Computed values

Calculations on LaAg<sub>2</sub>In<sub>3</sub> (Immm, #71) with DFT-r2SCAN yield a convex hull distance ΔE<sub>hull</sub> of 55 meV per atom, an atomisation energy per atom of 3.15 eV/atom, a density of states at the Fermi energy of 0.43 per eV per atom, a band value of the electronic specific heat coefficient of 6.06 mJ/(mol K²) and a ρ of 7.92 g/cm3.
Calculations on Sr<sub>5</sub>As<sub>2</sub>OSe (Cmc2<sub>1</sub>, #36) with r2SCAN+rVV10 yield a lattice vibrational entropy at 50 K of 48.6 J/(mol K), a lattice vibrational entropy at 100 K of 137.7 J/(mol K), a lattice vibrational entropy at 200 K of 265.5 J/(mol K), a lattice vibrational entropy at 298 K of 349.2 J/(mol K), a lattice vibrational entropy at 600 K of 502.2 J/(mol K) and a lattice vibrational entropy at 1000 K of 615.6 J/(mol K).